Calculated properties

CoMoF6 (R-3); DFT (LDA) (remark: not the ground state; doubtful: it relaxed to a cell whose proportions differ from the given one's by over 8%); conventional cell volume (hexagonal axes, 24 atoms): 268.4 Å³; volume per atom: 11.18 Å³
K2BrCl (R-3m); r2SCAN+rVV10; conventional cell volume (hexagonal axes, 12 atoms): 390.8 Å³